According to r2SCAN, InSnF₆ (space group Fm3̄m) has an absorptive part of the interband relative permittivity at 3 eV of 0.44 and an absorptive part of the interband relative permittivity at 5 eV of 0.14.

According to r2SCAN with HSE06 band edges, crystalline Hf3TiC4 on amorphous HfO2 with 2 O/nm² between them (remark: a learned potential made the glass; doubtful) has a Schottky barrier Φp of 4.464 eV.

According to r2SCAN+U and HSE06, PbFe3(PO4)(SO4)(OH)6 (space group R3m) has a maximum longitudinal piezoelectric stress coefficient of 0.45 C m⁻², a maximum longitudinal piezoelectric strain constant of 4.6 pC/N, a largest shear piezoelectric modulus d of 8.8 pC/N, a magnitude of the hydrostatic piezoelectric strain constant of 2.4 pC/N, a largest longitudinal piezoelectric voltage constant of 20.6 mV m/N and a largest squared thickness coupling factor of 0.6 %.

According to PBEsol, CrFeCo₂ (space group I4̄m2) (remark: doubtful) has a cell length a of 3.462 angstrom, a unit-cell edge length c of 6.994 angstrom, a crystallographic density Dx of 8.943 g/cc, a nearest-neighbor distance averaged over all atoms of 2.448 angstrom and a shortest interatomic distance d_min of 2.448 angstrom.

According to r2SCAN, ZrPd₅Sb (space group P4/mmm) has a Vzz(Zr) of 0.44 ×10²¹ V/m², an EFG asymmetry parameter η at the Zr site of 0.00, a magnitude of the Zr quadrupole coupling constant of 1.89 MHz, a Zr NQR frequency ν_NQR (highest line) of 0.566 MHz, a Vzz(Sb) of 2.82 ×10²¹ V/m² and an EFG asymmetry parameter η at the Sb site of 0.00.

According to r2SCAN, Br migration by the interstitial mechanism in TiO2 (space group I41/amd) (anatase, charge -1) has a 2D migration barrier in the (0 0 1) plane of 0.82 eV and an activation barrier for 3D migration (upper bound) of 1.23 eV.

At the r2SCAN+U+rVV10 level, K3Cu2NiBr9 (space group P-3m1) shows a volume per atom of 26 Å3/atom.

According to r2SCAN, Hf₃GeC (space group Cmcm) has a real part ε1 of the complex permittivity for 633 nm light of 4.4 and an Im(ε) at 633 nm of 14.

At the r2SCAN level, Pd8Cu (space group I4/mmm) shows an average Bader volume per Pd atom of 15.0 Å^3 and an average Bader volume per Cu atom of 11.1 Å^3.

At the HSE06 + SOC level, holes in Ca₂NbN₃ (space group C2/c) shows a maximum power factor per unit relaxation time (PF/τ) at 300 K of 4.3 ×10¹⁰ W/(m K² s), a maximum power factor per unit relaxation time (PF/τ) at 600 K of 12 ×10¹⁰ W/(m K² s) and a maximum power factor per unit relaxation time (PF/τ) at 900 K of 21 ×10¹⁰ W/(m K² s).

According to r2SCAN+rVV10, AsI₃ (arsenic triiodide) (space group R3̄) (for T = 300 K) has a median phonon group velocity (heat-carrying modes, minimum-κ direction) of 0.83 km s⁻¹ and a median heat-carrier lifetime in the least thermally conductive direction of 8.2 ps.

According to r2SCAN, ZrNi₂Pd (space group P4/mmm) has a mean ε2 over 800–2500 nm (interband only, no Drude term) of 19.

According to HSE06, a (010)-oriented surface of ZnBi₂O₄ (space group C2/m) (6.8 Å thick) has a surface EA of 2.8 eV.

According to GW (G₀W₀@HSE06), InCdGaF₆ (space group P312) (under biaxial strain of +3.6% in the (0001) plane) has a computed electronic band gap of 5.6 eV.

At the r2SCAN level, SrIr₂Ge₂ (space group I4/mmm) (remark: metallic, and in good metals electrons carry most of the heat) shows an electronic thermal conductivity κe at 300 K estimated using the Wiedemann-Franz law of 41 W m-1 K-1, a Pugh's ratio B/G of 1.44, a P-wave velocity VP of 4.32 km s⁻¹, a transverse acoustic velocity of 2.59 km s⁻¹, a Debye sound velocity vD of 2.87 km s⁻¹, a θD of 320 K and a minimum lattice contribution to the thermal conductivity of 0.74 W m-1 K-1.

According to r2SCAN+U, the (01-1) surface of SrCaCo(PO4)2 (space group P-1) (ending in 2 O over O) has a surface energy γ of 0.4 J/m^2.